Calculated properties

Task: estimate the AMSET without the carriers' screening of phonons (r²SCAN's bands fitted to HSE06's, with spin-orbit coupling) result for Ag$_2$MgSiS$_4$ [I$\bar{4}$2m].
Answer: ratio of POP to total scattering rate for electrons in the pristine crystal at T = 900 K 91 %, ratio of the maximum n-type power factor along the best axis to the worst-axis power factor at the same carrier concentration (AMSET, 900 K) 1.1, maximum n-type power factor along the best axis at 900 K (AMSET) 4.8 μW/(cm K²), σ (AMSET, n$_e$ = 10¹⁹ cm⁻³, T = 900 K) 48 S/cm and μ$_e$ (n = 10¹⁹ cm⁻³, 900 K, AMSET) 30 cm² V⁻¹ s⁻¹